Holes in the valence band of YBiAs2O8 in I-4m2, tetragonal was studied in HSE06+SOC, where its thermopower S with 1e+18 carriers/cm³ at room temperature equals 569 μV K⁻¹, its thermopower S with 1e+19 carriers/cm³ at room temperature equals 372 μV K⁻¹, its thermopower S with 1e+20 carriers/cm³ at room temperature equals 188 μV K⁻¹ and its thermopower S with 1e+21 carriers/cm³ at room temperature equals 44 μV K⁻¹.
Holes in the valence band of ZrMgN2 in R-3m, rhombohedral was studied in r²SCAN+SOC, where its thermopower S with 1e+18 carriers/cm³ at room temperature equals 636 μV K⁻¹, its thermopower S with 1e+19 carriers/cm³ at room temperature equals 439 μV K⁻¹, its thermopower S with 1e+20 carriers/cm³ at room temperature equals 247 μV K⁻¹ and its thermopower S with 1e+21 carriers/cm³ at room temperature equals 82 μV K⁻¹.
Holes in the valence band of ZrTlF5 in P2_1/c, monoclinic was studied in r²SCAN+SOC, where its thermopower S with 1e+18 carriers/cm³ at room temperature equals 623 μV K⁻¹, its thermopower S with 1e+19 carriers/cm³ at room temperature equals 426 μV K⁻¹, its thermopower S with 1e+20 carriers/cm³ at room temperature equals 233 μV K⁻¹ and its thermopower S with 1e+21 carriers/cm³ at room temperature equals 72 μV K⁻¹.
Within r²SCAN+SOC, electron transport in ScYO3 in P6_3cm, hexagonal is found to have a thermopower S with 1e+18 carriers/cm³ at room temperature of -637 μV K⁻¹, a thermopower S with 1e+19 carriers/cm³ at room temperature of -438 μV K⁻¹, a thermopower S with 1e+20 carriers/cm³ at room temperature of -241 μV K⁻¹ and a thermopower S with 1e+21 carriers/cm³ at room temperature of -64 μV K⁻¹.
Within HSE06+SOC, holes in the valence band of rock-salt CaS in Fm-3m, cubic is found to have a thermopower S with 1e+18 carriers/cm³ at room temperature of 516 μV K⁻¹, a thermopower S with 1e+19 carriers/cm³ at room temperature of 321 μV K⁻¹, a thermopower S with 1e+20 carriers/cm³ at room temperature of 150 μV K⁻¹ and a thermopower S with 1e+21 carriers/cm³ at room temperature of 54 μV K⁻¹.
Electron transport in hexagonal BaBr2 was studied in r²SCAN+SOC, where its thermopower S with 1e+18 carriers/cm³ at room temperature equals -422 μV K⁻¹, its thermopower S with 1e+19 carriers/cm³ at room temperature equals -230 μV K⁻¹ and its thermopower S with 1e+20 carriers/cm³ at room temperature equals -78 μV K⁻¹.
Within HSE06+SOC, holes in Tl2HgSnSe4 in I-42m is found to have a thermopower S with 1e+18 carriers/cm³ at room temperature of 410 μV K⁻¹, a thermopower S with 1e+19 carriers/cm³ at room temperature of 219 μV K⁻¹ and a thermopower S with 1e+20 carriers/cm³ at room temperature of 71 μV K⁻¹.
Holes in the valence band of TbPO4 in I4_1/amd, tetragonal was studied in r²SCAN+SOC, where its thermopower S with 1e+18 carriers/cm³ at room temperature equals 683 μV K⁻¹, its thermopower S with 1e+19 carriers/cm³ at room temperature equals 486 μV K⁻¹, its thermopower S with 1e+20 carriers/cm³ at room temperature equals 292 μV K⁻¹ and its thermopower S with 1e+21 carriers/cm³ at room temperature equals 144 μV K⁻¹.
Electron transport in sanbornite (BaSi2O5) was studied in HSE06+SOC, where its thermopower S with 1e+18 carriers/cm³ at room temperature equals -397 μV K⁻¹, its thermopower S with 1e+19 carriers/cm³ at room temperature equals -205 μV K⁻¹ and its thermopower S with 1e+20 carriers/cm³ at room temperature equals -64 μV K⁻¹.
Holes in Na2SnTeO6 in P21/c was studied in r²SCAN+SOC, where its thermopower S with 1e+18 carriers/cm³ at room temperature equals 760 μV K⁻¹, its thermopower S with 1e+19 carriers/cm³ at room temperature equals 562 μV K⁻¹, its thermopower S with 1e+20 carriers/cm³ at room temperature equals 365 μV K⁻¹ and its thermopower S with 1e+21 carriers/cm³ at room temperature equals 176 μV K⁻¹.
Holes in the valence band of stillwellite-type SrBAsO5 was studied in HSE06+SOC, where its thermopower S with 1e+18 carriers/cm³ at room temperature equals 691 μV K⁻¹, its thermopower S with 1e+19 carriers/cm³ at room temperature equals 492 μV K⁻¹, its thermopower S with 1e+20 carriers/cm³ at room temperature equals 294 μV K⁻¹ and its thermopower S with 1e+21 carriers/cm³ at room temperature equals 87 μV K⁻¹.
Within r²SCAN+SOC, holes in thortveitite (Sc2Si2O7) in C2/m is found to have a thermopower S with 1e+18 carriers/cm³ at room temperature of 710 μV K⁻¹, a thermopower S with 1e+19 carriers/cm³ at room temperature of 512 μV K⁻¹, a thermopower S with 1e+20 carriers/cm³ at room temperature of 316 μV K⁻¹ and a thermopower S with 1e+21 carriers/cm³ at room temperature of 149 μV K⁻¹.